With r2SCAN+rVV10, we obtain for a Mo2C(010)/YIr2(111) stack a work of separation (WoS) of 4.12 J m⁻², a shortest interatomic distance across the interface of 2.07 Å and a contact potential difference Φ(Mo2C) − Φ(YIr2) of 0.21 eV.
With r2SCAN+rVV10, we obtain for P42/mnm MgF2(100) on F-43m BN(110) a work of separation (WoS) of 0.711 J m⁻², a shortest interatomic distance across the interface of 1.51 Å and an interface dipole barrier of -2.09 eV.
Calculations on an YB2(11-20)/TaN(10-10) (P-6m2) stack with r2SCAN+rVV10 yield a work of separation (WoS) of 2.12 J m⁻², a shortest interatomic distance across the interface of 1.62 Å and a contact potential difference Φ(YB2) − Φ(TaN) of -2.43 eV.
Calculations on a BaZrN2(001)/CaCl2(010) stack with r2SCAN+rVV10 yield a work of separation (WoS) of 0.293 J m⁻², a shortest interatomic distance across the interface of 3.21 Å and an interface dipole barrier of -0.835 eV.
With r2SCAN+rVV10, we obtain for Pnma YAlO3(100) on Fd-3m La2Hf2O7(110), fit 2 a work of separation (WoS) of 1.26 J m⁻², a shortest interatomic distance across the interface of 1.96 Å and an interface dipole barrier of 0.533 eV.
With r2SCAN+rVV10, we obtain for a GeSb2Te4(0001)/CuBSe2(110) stack a work of separation (WoS) of 0.262 J m⁻², a shortest interatomic distance across the interface of 3.48 Å and an interface dipole barrier of 0.0472 eV.
With r2SCAN+rVV10, we obtain for a Nb4AlC3(0001)/zinc-blende BN(110) stack (remark: this method failed a lab check: work of separation) a work of separation (WoS) of 2.72 J m⁻².
Calculations on a Mg4Nb2O9(0001)/GeSb2Te4(0001) stack with r2SCAN+rVV10 yield a work of separation (WoS) of 0.40 J m⁻², a shortest interatomic distance across the interface of 3.03 Å and an interface dipole barrier of -0.17 eV.
Calculations on a ZrS(001)/InSb(110) stack with r2SCAN+rVV10 (remark: this method failed a lab check: work of separation) yield a work of separation (WoS) of 0.63 J m⁻².
With r2SCAN+rVV10, we obtain for I4/mmm PbF4(001) on F-43m InP(110), fit 2 a work of separation (WoS) of 2.70 J m⁻² and a shortest interatomic distance across the interface of 1.61 Å.
With r2SCAN+rVV10, we obtain for a Pt(111)/Cu3Al(100) stack a work of separation (WoS) of 4.36 J m⁻², a shortest interatomic distance across the interface of 2.40 Å and a contact potential difference Φ(Pt) − Φ(Cu3Al) of 0.830 eV.
With r2SCAN+rVV10, we obtain for I41/a SrMoO4(001) on F-43m GaAs(100) a work of separation (WoS) of 0.81 J m⁻², a shortest interatomic distance across the interface of 2.08 Å and an interface dipole barrier of -1.08 eV.
With r2SCAN+rVV10, we obtain for a Nb6C5(021)/RbF(100) stack (remark: this method failed a lab check: work of separation) a work of separation (WoS) of 0.893 J m⁻².
With r2SCAN+rVV10, we obtain for Pm-3m LuMg(111) on P63/mmc Ru(0001) a work of separation (WoS) of 3.71 J m⁻², a shortest interatomic distance across the interface of 2.63 Å and a contact potential difference Φ(LuMg) − Φ(Ru) of -2.07 eV.
With r2SCAN+rVV10, we obtain for a TiO2(110) (P42/mnm)/Al4C3(0001) stack a work of separation (WoS) of 0.87 J m⁻², a shortest interatomic distance across the interface of 1.92 Å and an interface dipole barrier of 0.92 eV.
With r2SCAN+rVV10, we obtain for Fm-3m Au(111) on Cmc21 Rb2Se3(110) (remark: this method failed a lab check: work of separation) a work of separation (WoS) of 0.635 J m⁻².
Calculations on a HfTe2(0001)/Sr3SiO5(100) stack with r2SCAN+rVV10 (remark: this method failed a lab check: work of separation) yield a work of separation (WoS) of 0.34 J m⁻².
Calculations on a Bi(0001)/Pt3Ge2(101) stack with r2SCAN+rVV10 yield a work of separation (WoS) of 1.17 J m⁻², a shortest interatomic distance across the interface of 2.70 Å and a contact potential difference Φ(Bi) − Φ(Pt3Ge2) of -0.942 eV.
With r2SCAN+rVV10, we obtain for P63/mmc Mg(0001) on Pa-3 PdSb2(100) a work of separation (WoS) of 1.29 J m⁻², a shortest interatomic distance across the interface of 2.73 Å and a contact potential difference Φ(Mg) − Φ(PdSb2) of -0.753 eV.
Calculations on 2L-GeAs with r2SCAN+rVV10 yield a reversible work of separation per unit interface area of 0.296 J m⁻², a shear stiffness per unit area of 30.0 GPa/nm and a gap between the layers' outermost nuclei of 1.873 Å.
Calculations on P-6m2 NbN(10-11) on Fddd TiGe2(111) with r2SCAN+rVV10 yield a work of separation (WoS) of 2.88 J m⁻², a shortest interatomic distance across the interface of 2.02 Å and a contact potential difference Φ(NbN) − Φ(TiGe2) of -1.11 eV.
With r2SCAN+rVV10, we obtain for an InSe(0001) (P63/mmc)/cubic GeTe(111) stack a work of separation (WoS) of 0.36 J m⁻², a shortest interatomic distance across the interface of 3.29 Å and an interface dipole barrier of 0.12 eV.
With r2SCAN+rVV10, we obtain for Im-3m W(110) on I-42d CuAlS2(101) (remark: this method failed a lab check: work of separation) a work of separation (WoS) of 2.22 J m⁻².
Calculations on a hexagonal NbN(10-12)/CaO(100) stack with r2SCAN+rVV10 (remark: this method failed a lab check: work of separation) yield a work of separation (WoS) of 1.55 J m⁻².
With r2SCAN+rVV10, we obtain for Pt(111) on TaN(10−10) (tungsten carbide structure) (remark: this method failed its lab check) an interfacial cleavage energy of 2.46 J m⁻², a metal–substrate work of adhesion W_a (not exceeding 2σ_metal) of 2.46 J m⁻² and a Young's contact angle of 80 °.
Calculations on a RhSi(100)/Ag2BaSnSe4(001) stack with r2SCAN+rVV10 (remark: this method failed a lab check: work of separation) yield a work of separation (WoS) of 0.95 J m⁻².
Calculations on a FePt(100)/Sc2S3(001) stack with r2SCAN+rVV10 (remark: this method failed a lab check: work of separation) yield a work of separation (WoS) of 1.72 J m⁻².
With r2SCAN+rVV10, we obtain for a RbHoS2(0001)/MgO(100) stack a work of separation (WoS) of 0.146 J m⁻², a shortest interatomic distance across the interface of 3.75 Å and an interface dipole barrier of -0.0639 eV.
Calculations on a Zr(0001)/InGaP2(112) [zincblende (110)] stack with r2SCAN+rVV10 (remark: this method failed a lab check: work of separation) yield a work of separation (WoS) of 2.85 J m⁻².
With r2SCAN+rVV10, we obtain for a BaSnO3(110)/Ca3WO6(10-1) stack a work of separation (WoS) of 2.70 J m⁻², a shortest interatomic distance across the interface of 2.00 Å and an interface dipole barrier of 0.409 eV.
With r2SCAN+rVV10, we obtain for a fcc Co(100)/SrPo(100) stack (remark: this method failed a lab check: work of separation) a work of separation (WoS) of 1.23 J m⁻².
With r2SCAN+rVV10, we obtain for a CaNb2O6(100)/WSe2(0001) stack a work of separation (WoS) of 0.34 J m⁻², a shortest interatomic distance across the interface of 3.06 Å and an interface dipole barrier of -0.65 eV.